Within r2SCAN+rVV10, AgScSe2 (P63mc) is found to have a volume of the unit cell (Z = 2) of 187.2 Å³. CoMoSi4 (Cmmm) was studied in PBE, where its unit-cell volume equals 156.6 Å³ and its number of formula units Z equals 2. Within SCAN+rVV10, orthorhombic GePb₅C₂ (No. 25) is found to have a volume of the conventional unit cell of 203.9 Å³ and a number of formula units Z of 1. kappa-phase Hf₉Mo₄Ni was studied in PBE, where its unit cell volume (Z = 2) equals 550.2 Å³. monoclinic SnGeSTe (No. 8) was studied in r2SCAN, where its cell volume V equals 436.1 Å³ and its number of formula units Z equals 4. orthorhombic CaAgGa₂Si (No. 44) was studied in PBEsol, where its volume of the unit cell equals 188.9 Å³ and its number of atoms in the cell equals 10. Within r2SCAN, orthorhombic Y₃Cu₄Ge₄ (No. 71) is found to have a cell volume (22 atoms) of 384.8 Å³ and a volume per atom of 17.49 Å³. Cs5BiO (Immm) was studied in r2SCAN+rVV10, where its cell volume V (14 atoms) equals 601.9 Å³. Within PET-OMat-S (machine-learned potential), orthorhombic Co₃NiCu₃ (No. 44) is found to have a cell volume V (14 atoms) of 157.3 Å³. Within GFN1-xTB (tight binding), Ga4InP4As (R3m) is found to have a cell volume (hexagonal axes) of 695.0 Å³ and a number of atoms in the cell of 30. Within rev-vdW-DF2, monoclinic La₂Y₂TeSe₃At₄ (No. 8) is found to have a unit-cell volume of 924.7 Å³ and a number of atoms in the cell of 24. orthorhombic YNiAl₄ (No. 63) was studied in r2SCAN, where its unit cell volume equals 409.0 Å³ and its number of formula units Z equals 4. Within r2SCAN, tetragonal Ag₆CdGa (No. 123) is found to have a unit cell volume of 139.4 Å³ and a number of formula units Z of 1. Within LDA, monoclinic ZrS₃ (No. 11) is found to have a unit cell volume (8 atoms) of 156.4 Å³ and a volume per atom of 19.55 Å³. tetragonal Ba₈La (No. 139) was studied in PBEsol, where its unit-cell volume (Z = 2) equals 967.4 Å³. tetragonal NbZr₂SiO₈ (No. 82) was studied in SevenNet-0 (machine-learned potential), where its unit cell volume (24 atoms) equals 264.3 Å³. anti-Ruddlesden-Popper Ba4Sb2O (I4/mmm) was studied in r2SCAN+rVV10, where its unit cell volume equals 502.0 Å³ and its number of formula units Z equals 2. Within HSE12s, hexagonal Mo₄AuGeC₂ (No. 187) is found to have a volume of the conventional unit cell (8 atoms) of 106.6 Å³. Within GFN1-xTB (tight binding), Ge2Si (Cmcm) is found to have a unit cell volume (Z = 8) of 564.6 Å³. Within r2SCAN, tetragonal SrMgPF (No. 129) is found to have a unit cell volume of 158.4 Å³ and a number of formula units Z of 2. Within r2SCAN, tetragonal Pt₂CuGa (No. 123) is found to have a cell volume (4 atoms) of 55.84 Å³. Within r2SCAN+rVV10, NaSbI4 (P2/c) is found to have a cell volume V of 473.6 Å³ and a number of formula units Z of 2. V15Mn (Cmmm) was studied in r2SCAN, where its cell volume (32 atoms) equals 418.0 Å³ and its volume per atom equals 13.06 Å³. Within r2SCAN+SOC, tetragonal Ti₄TaC₄ (No. 87) is found to have a volume of the unit cell (18 atoms) of 205.8 Å³ and a volume per atom of 11.43 Å³. Within r2SCAN, trigonal ZrTi₂N₃ (No. 164) is found to have a unit cell volume (Z = 1) of 62.06 Å³. Within r2SCAN, cubic Ga₄PAs₃ (No. 215) is found to have a volume of the conventional unit cell of 176.6 Å³ and a number of atoms in the cell of 8. Within PBEsol, tetragonal Ce₂CuO₄ (No. 139) is found to have a cell volume V of 180.7 Å³ and a number of formula units Z of 2. Within HSE06, cubic Mg₃ZnO₄ (No. 221) is found to have a unit cell volume of 75.28 Å³, a number of formula units Z of 1 and a volume per atom of 9.410 Å³. Within r2SCAN, orthorhombic MoCoP (No. 62) is found to have a unit cell volume of 143.4 Å³ and a number of atoms in the cell of 12. rhombohedral Mg₂SeTe (No. 166) was studied in r2SCAN, where its unit cell volume (hexagonal axes) equals 279.3 Å³ and its number of formula units Z equals 3. Within r2SCAN+rVV10, Lu4Y2O9 (C2/m) is found to have a unit cell volume of 391.2 Å³ and a number of atoms in the cell of 30. VW4Si3 (I4/mcm) was studied in r2SCAN, where its unit cell volume (32 atoms) equals 445.1 Å³.